Calculated properties

crystal	symmetry	theory	volume of the unit cell (20 atoms) [Å³]	volume per atom [Å³]
monoclinic O3Pt2S3Si2	Cm	rVV10	338.5	16.92